Computed values

PBE0 gives MgHg3S2Se2 (space group R3m) a calculated VBM–CBM gap of 1.10 eV.

r²SCAN+D3(BJ) gives Sb2SSeTe (space group C2/m) an average layer-to-layer distance of 9.843 Å.

r²SCAN+rVV10 gives Y6CoBi2 (space group Imm2) a γ (most stable face and termination) of 1.02 J m-2 and a Φ (lowest-energy face, lowest-energy termination) of 3.22 eV.

DFT-r2SCAN predicts that Ba2PdCuAl4 (space group Amm2) has a C11 of 102 GPa, a C12 of 32.6 GPa, a C13 of 28.3 GPa, a C22 of 117 GPa, a C23 of 29.7 GPa and a C33 of 74.3 GPa.